Computed values

According to DFT (r2SCAN), CaAuGe (space group Imm2) has a real part of the dielectric function at 633 nm of 14 and an absorptive part ε_2 of the complex permittivity for 633 nm light of 16.
At the DFT (r2SCAN) level, the yttrium tungsten boride YWB4 (space group Pbam) (temperature: 300) shows a largest eigenvalue of κ_lat (r2SCAN, phonon BTE, T = 300 K) of 55.40 W/(m·K), an isotropic average of the lattice thermal conductivity tensor at 300 K without isotopic disorder (phonon Boltzmann equation, r2SCAN meta-GGA) of 44.54 W/(m·K), a r2SCAN BTE 4ph share of heat-carrying phonon scattering at T = 300 K of 1.7 %, a phonon MFP at 50% of cumulative κ_L at 300 K from the Boltzmann transport equation with r2SCAN of 248.3 nm, a κ_lat along the a axis at 300 K from the phonon Boltzmann equation in r2SCAN of 37.17 W/(m·K) and a BTE-calculated b-direction phonon thermal conductivity κ_ph at 300 K in r2SCAN of 33.59 W/(m·K).
At the HSE06 + spin-orbit coupling level, holes in GeMg2O4 (space group Fd-3m) shows a S at carrier concentration 1e+18 cm⁻³ and T = 300 K of 739 μV/K, a S at carrier concentration 1e+19 cm⁻³ and T = 300 K of 541 μV/K, a S at carrier concentration 1e+20 cm⁻³ and T = 300 K of 345 μV/K and a S at carrier concentration 1e+21 cm⁻³ and T = 300 K of 164 μV/K.
According to DFT (r2SCAN), the Hf-Pt-Cu compound Hf4PtCu (space group Cmmm) has an elastic stiffness C11 of 215 GPa, an elastic stiffness C12 of 125 GPa, an elastic stiffness C13 of 103 GPa, an elastic stiffness C22 of 176 GPa, an elastic stiffness C23 of 124 GPa and an elastic stiffness C33 of 213 GPa.
At the r2SCAN+rVV10 level, I4/mmm PbF4(001) on P21/c Ag2SiS3(001) shows a work of separation W_sep of 0.591 J/m², a minimum atom–atom distance between film and substrate of 2.22 angstrom and an interfacial dipole shift of 3.41 eV.
At the DFT (r2SCAN) level, a random substitutional alloy of Ti1.25Zr3.75Ge3 (space group P63/mcm) shows an average volume per atom of 19.0 A^3/atom.
According to hybrid DFT (HSE06), S on Bi's site in Bi2In4S9 (space group P-3c1) (remark: further charges may be stable) has a (+1/−1) thermodynamic transition level above the valence band edge of 0.77 eV, a (+1/−1) thermodynamic transition level below the conduction band edge of 1.18 eV, a (−1/−3) thermodynamic transition level above the valence band edge of 1.39 eV and a (−1/−3) thermodynamic transition level below the conduction band edge of 0.56 eV.
At the r2SCAN + spin-orbit coupling level, mobile electrons in thallium holmium sulfide TlHoS2 (space group R-3m) shows a maximum power factor per unit relaxation time (PF/τ) at 300 K of 15 ×10¹⁰ W/(m K² s), a maximum power factor per unit relaxation time (PF/τ) at 600 K of 40 ×10¹⁰ W/(m K² s) and a maximum power factor per unit relaxation time (PF/τ) at 900 K of 69 ×10¹⁰ W/(m K² s).